RaAuBi (P-6m2), (11-22) surface | r2SCAN+rVV10 | surface formation energy: 0.59 J/m^2
indium monobismuthide (P6/mmm) | r²SCAN | computed electronic band gap: 0.00 eV
Ni-Ag-Ru compound NiAgRu2 (P4/mmm) | r²SCAN | (ρλ)_avg over directions: 5.703 10⁻¹⁶ Ω m² | basal-plane resistivity scaling figure of merit (ρ0λ): 4.979 10⁻¹⁶ Ω m² | c-axis resistivity scaling figure of merit (ρ0λ): 8.041 10⁻¹⁶ Ω m² | Voigt-Reuss-Hill Poisson ratio ν_VRH: 0.344 | longitudinal sound speed in the polycrystalline material: 5.467 km s⁻¹ | transverse wave speed cT in a polycrystalline solid: 2.664 km s⁻¹
ordered Mg0.5Cd0.5Te (R3m) | vdW-DF-C09 | atomic volume: 34.4 Å3/atom
K-Li-Au compound K5Li4Au (P-3m1) | r²SCAN | atomic volume: 43.5 Å3/atom
Heusler Ru2NbAl | PET-OMAD | MLIP-predicted thermal pressure coefficient αK_T at 300 K: 4.43 MPa/K
hafnium iron boride (HfFe3B2) (P6/mmm), NM calculation | PBE | formation enthalpy: -0.45 eV atom⁻¹
Ti-Ag-Al compound TiAgAl2 (P-6m2) | r²SCAN | elastic modulus C13: 67.79 GPa | elastic modulus C33: 231.6 GPa | elastic modulus C44: 71.29 GPa | unscreened plasma energy averaged over polarisation directions: 3.846 eV | ab-plane unscreened plasma frequency: 4.451 eV | (ρλ)_avg over directions: 17.22 10⁻¹⁶ Ω m²
Sc2H3 (Pn-3m) | PBEsol | formation enthalpy: -0.66 eV atom⁻¹
2H-zinc monoselenide | PBEsol | elastic modulus C33: 124.8 GPa | elastic modulus C44: 23.29 GPa | Voigt-Reuss-Hill Poisson ratio ν_VRH: 0.314 | longitudinal sound speed in the polycrystalline material: 4.379 km s⁻¹ | transverse wave speed cT in a polycrystalline solid: 2.281 km s⁻¹ | elastic Debye temperature θD: 269.9 K [experimental value: ZnSe (F-43m): Poisson's ratio 0.28 (polycrystal, CVD), longitudinal speed of sound 4.27 km/s (298 K), transverse speed of sound 2.46 km/s, Debye temperature 276 K]
sodium calcium vanadium oxide (Na2CaV2O6) (I4/mmm) | r2SCAN+U | magnetic moment per atom: 0.00 μB/atom
cadmium dichloride (R-3m), under uniaxial strain of +0.8% in the [11-20] direction | PBE+D4 | lowest ω_opt(Γ) (< 0 if imaginary): 125.3 cm⁻¹
carbon (Fd-3m) | GW (G0W0@PBE) | computed electronic band gap: 5.49 eV [experimental value: band gap 5.5 eV (diamond, bulk)]
K4HI3 (Pm-3m) | LDA (remark: doubtful) | reciprocal of the direction-averaged inverse hole effective mass: 4.342 mₑ
BeHCl (P212121) | time-dependent LDA | energy loss at the strongest EEL peak by time-dependent density functional theory: 20.7 eV
zirconium tantalum carbide (Zr2TaC3) (P-3m1) | PET-OMat-S (machine-learned potential) | atomic volume: 12.4 Å3/atom